Computed values

formula & space group & case & functional & remark & result \\
\hline
tetragonal Nb3C2 & No. 127 & - & PET-MAD-S 1.6 (machine-learned potential) & - & lowest optical phonon frequency at Γ (imaginary shown as negative) 114.0 cm^-1 \\
tetragonal Ti2PtZn2 & No. 139 & - & DFT-r2SCAN & - & elastic stiffness constant C11 264 GPa; elastic stiffness constant C12 61.2 GPa; elastic stiffness constant C13 100 GPa; elastic stiffness constant C33 190 GPa; elastic stiffness constant C44 107 GPa; elastic stiffness constant C66 57.4 GPa \\
Fddd RuAl2(001) on R-3c Al2O3(0001) & - & - & r²SCAN+rVV10 & - & ideal work of separation 1.68 J/m²; minimum atom–atom distance between film and substrate 2.34 Å; interface dipole potential step ΔV 1.25 eV \\
tetragonal Sc2Ni3IrSi4 & No. 115 & - & DFT-r2SCAN & - & worst-axis ρ0λ 17.0 ×10⁻¹⁶ Ω m² \\
Fm-3m NaCl(110) on Cmc21 HfGeTe4(010) & - & - & r²SCAN+rVV10 & - & ideal work of separation 0.232 J/m²; minimum atom–atom distance between film and substrate 3.25 Å; interface dipole potential step ΔV 0.0855 eV \\
wurtzite-stannite Ag2HgSnSe4 & - & -1% uniaxial strain parallel to [001] & MACE-MPA-0 (machine-learned potential) & - & E_strained − E_unstrained 0.453 meV atom⁻¹; σ (uniaxial, tension positive) -0.495 GPa \\
tetragonal Pt7InSi2 (103) & No. 139 & - & DFT-r2SCAN & - & work function φ 4.99 eV \\
monoclinic SO3 & No. 14 & +6.75% [001]/[010] shear strain & r²SCAN+D3(BJ) & - & strong-absorption onset (α = 10 μm⁻¹) 7.161 eV; reflectance at 589 nm 6.671 %; index of refraction n for 589 nm light 1.696; Im(ñ) at 589 nm 0.000; index of refraction n for 193 nm light 2.013; Im(ñ) at 193 nm 0.001 \\
orthorhombic Mn2ScO4 & No. 74 & - & r²SCAN+U & - & electron DOS effective mass 3.1 m₀; CB effective density of states at 300 K 1.4e+20 per cm³; spacing of the two lowest conduction bands in the spin channel of the CBM 2.12 eV; hole effective mass mh* 3.6 m₀; effective hole mass for density of states calculations 6.1 m₀; effective density of states for holes at T = 300 K 3.7e+20 per cm³ \\
tetragonal ordered Mg0.8Cd0.2S (310) & No. 87 & atoms: as cut, against: water & r²SCAN+rVV10 & - & semilocal ionisation potential IP = E_vac − EV 4.89 eV; surface semi-local DFT electron affinity (EA) 2.29 eV \\
monoclinic TeSe2 & No. 5 & - & optB86b-vdW & doubtful: it relaxed to a cell whose proportions differ from the given one's by over 8% & theoretical Eg 0.24 eV \\
monoclinic In3Te2Se2 & No. 12 & - & r²SCAN+rVV10 & metallic, and in good metals electrons carry most of the heat & ratio of bulk modulus to shear modulus 1.88; longitudinal sound velocity 3.48 km s⁻¹; shear-wave speed cs 1.94 km s⁻¹; Debye-averaged speed of sound 2.16 km s⁻¹; characteristic Debye temperature Θ 212 K; minimum lattice thermal conductivity κ_min 0.45 W/m-K \\